Simulation summary

With CCSD(T) embedded in RPA+, we obtain for Ta(i) diffusion in diamond-cubic Si (charge state +1, unpaired electrons: 2) (remark: The program warned of embedding_orbital_count_uncertain) a 3D migration barrier of 2.64 eV.
Calculations on P migration by the interstitial mechanism in AlAs in F-43m (zinc-blende, charge +1) with r²SCAN yield a 3D migration barrier of 0.68 eV.
With r²SCAN, we obtain for Si migration by the vacancy mechanism in TiO2 in I41/amd (anatase, on Ti's site, paired with a vacancy of Ti, charge -4) an energy barrier for migration along [1 0 0] of 2.23 eV, a highest saddle-point energy for solute jumps of 1.39 eV and an upper bound on the 3D migration barrier of 3.07 eV.
Calculations on diffusion of the Pd(Ti)-V(Ti) complex in C54 TiSi2 in Fddd, No. 70 with r²SCAN yield a 3D migration barrier of 4.36 eV and a highest saddle-point energy for solute jumps of 2.03 eV.
With HSE06 on a learned potential's paths, we obtain for Ba migration by the vacancy mechanism in Ba3Sc2O5S in P4/mmm (charge: 2, path: the easiest) an E_m of 1.99 eV.
With r²SCAN, we obtain for Mg(i) diffusion in zinc-blende BN in F-43m, No. 216 (charge state +2) a 3D migration barrier of 1.29 eV.
With CCSD(T) embedded in RPA+, we obtain for Mg migration by the vacancy mechanism in MgS (rock-salt, charge -2) (remark: not checked against measurements) an energy barrier of the shortest elementary jump (3.68 Å) of 1.21 eV.
Calculations on Sn migration by the vacancy mechanism in Ga2O3 (β-phase, on Ga's site, paired with a vacancy of Ga, charge -2) with RPA+ on HSE06's orbitals (remark: r2SCAN's barrier changed by -0.33 eV from the smaller supercell to the larger, so it may not be converged in the cell's size; r2SCAN's value in the smaller cell, where this and the later corrections are taken, differs from the larger cell's by 0.33 eV; this method missed its lab check) yield a migration energy barrier in the [0 1 0] direction of 2.87 eV.
Calculations on Na(i) diffusion in bixbyite In2O3 (charge state +1) with r²SCAN (remark: this method missed its lab check) yield a 3D migration barrier of 1.23 eV.
Calculations on C(i) diffusion in monoclinic HfO2 in P2_1/c, No. 14 (charge state +4) with HSE06 yield an energy barrier for migration along [0 0 1] of 0.74 eV.
With RPA+ on r2SCAN's orbitals, we obtain for C migration by the interstitial mechanism in YOF (rhombohedral, charge -2) (remark: At the highest saddle the closed shell isn't the lowest electronic state; this method missed its lab check) an energy barrier for diffusion within the (0 0 1) plane of 2.57 eV.
Calculations on Ge(i) diffusion in hexagonal GeSb4Te7 in P-3m1, No. 164 (ion charge: 2, path: the easiest) with HSE06 on a learned potential's paths yield an E_m of 0.93 eV.
With r²SCAN, we obtain for diffusion of the N(P)-V(P) complex in zinc-blende GaP in F-43m, No. 216 (charge state +1) (remark: At the lowest form or the saddle a carrier is only weakly bound, and spreads over much of the supercell) a 3D migration barrier of 2.79 eV and a highest saddle-point energy for solute jumps of 2.74 eV.
With r²SCAN, we obtain for O migration by the interstitial mechanism in CaF2 (fluorite-type, charge -2) (remark: In r2SCAN a form with the displaced host atom further from the guest, or the host further rearranged, lies up to 0.1 eV below the lowest compact form; this method missed its lab check) a 3D migration barrier of 1.50 eV.
With r2SCAN on a learned potential's paths, we obtain for migration of the N vacancy in Sc5HfN5 (scandium hafnium nitride) in C2/m, No. 12 (path: the easiest) an E_m of 3.85 eV.
With r²SCAN, we obtain for Sn(i) diffusion in ordered zinc-blende InGaAs2 in P-4m2, No. 115 (charge state +2) (remark: In r2SCAN a form with the displaced host atom further from the guest, or the host further rearranged, lies up to 0.1 eV below the lowest compact form) a migration energy barrier E_m parallel to the (0 0 1) plane of 0.89 eV and an upper bound on the 3D migration barrier of 0.95 eV.
With r²SCAN, we obtain for La(i) diffusion in rutile SnO2 in P4_2/mnm, No. 136 (charge state +3) (remark: The lowest form's or the saddle's largest moves, in the smaller cell and then in HSE06, add up to over 0.8 Å, so HSE06's value is less sure) a 3D migration barrier of 2.13 eV.
With HSE06 on a learned potential's paths, we obtain for migration of the O vacancy in T′-La2CuO4 in I4/mmm, No. 139 (ion charge: -2, path: the easiest) an E_m of 0.78 eV.
With r2SCAN+U on a learned potential's paths, we obtain for migration of the Cd vacancy in Cd(VO)2(PO4)2 in Fdd2, No. 43 (ion charge: 2, path: the easiest) an E_m of 2.95 eV.
With r²SCAN, we obtain for F(i) diffusion in WC-type TaN in P-6m2, No. 187 (remark: In r2SCAN a form with the displaced host atom further from the guest, or the host further rearranged, lies up to 1.2 eV below the lowest compact form) an energy barrier for migration along [0 0 1] of 3.80 eV and an upper bound on the 3D migration barrier of 4.88 eV.
Calculations on migration of the Cu vacancy in stannite-type Cu2CoSiS4 (ion charge: 1, path: the easiest) with HSE06 on a learned potential's paths yield an E_m of 0.91 eV.
With RPA+ on r2SCAN's orbitals, we obtain for Li migration by the interstitial mechanism in WS2 (bulk 2H, charge +1) (remark: this method missed its lab check) an energy barrier for diffusion within the (0 0 1) plane of 0.58 eV.
With HSE06, we obtain for Y migration by the vacancy mechanism in GaAs in F-43m (zinc-blende, on Ga's site, paired with a vacancy of Ga, charge -3) a 3D migration barrier of 2.35 eV.
With r²SCAN, we obtain for Mn(i) diffusion in ordered crystalline InGaZnO4 in P2/m, No. 10 (charge state +3, unpaired electrons: 4) (remark: In r2SCAN a form with the displaced host atom further from the guest, or the host further rearranged, lies up to 0.1 eV below the lowest compact form) an energy barrier for migration along [0 1 0] of 1.12 eV, a two-dimensional migration barrier ΔE_m in the (0 0 1) plane (upper limit) of 1.47 eV and an upper bound on the 3D migration barrier of 2.59 eV.
Calculations on F(i) diffusion in 4H-SiC (charge state -1) with RPA+ on HSE06's orbitals (remark: this method missed its lab check) yield an energy barrier for diffusion within the (0 0 1) plane of 2.69 eV.
Calculations on K(i) diffusion in ordered ferroelectric HfZrO4 (charge state +1) with RPA+ on HSE06's orbitals (remark: this method missed its lab check) yield a migration energy barrier in the [0 0 1] direction of 1.62 eV.
With r²SCAN, we obtain for Be migration by the interstitial mechanism in Ge (diamond-cubic, charge +2) a 3D migration barrier of 0.13 eV.
Calculations on La migration by the vacancy mechanism in G-La2Si2O7 in P21/c (charge: 3, path: the easiest) with r2SCAN on a learned potential's paths yield an E_m of 2.31 eV.
With HSE06, we obtain for Sb(i) diffusion in ordered zinc-blende SiGe (charge state +1) (remark: In r2SCAN a form with the displaced host atom further from the guest, or the host further rearranged, lies up to 0.2 eV below the lowest compact form; In r2SCAN the search met a form with two or more host atoms on other elements' sites, 1.3 eV under the path's top) a 3D migration barrier of 1.07 eV.
Calculations on Bi(i) diffusion in paraguanajuatite (Bi2Se3) (ion charge: 3, path: the easiest) with HSE06 on a learned potential's paths yield an E_m of 1.06 eV.
With CCSD(T) embedded in RPA+, we obtain for Ar(i) diffusion in wurtzite ZnO (charge state 0) (remark: this method missed its lab check) an energy barrier for diffusion within the (0 0 1) plane of 0.72 eV.
With HSE06, we obtain for Zr migration by the vacancy mechanism in Al2O3 in R-3c (corundum, on Al's site, paired with a vacancy of Al, charge -2) a 3D migration barrier of 2.58 eV and a highest saddle-point energy for solute jumps of 2.19 eV.